A15 Mo3Ge (space group Pm-3n) was studied in r2SCAN meta-GGA, where its electronic DOS in a window of about ±0.4 eV centered on the Fermi energy equals 0.484 states/eV per atom.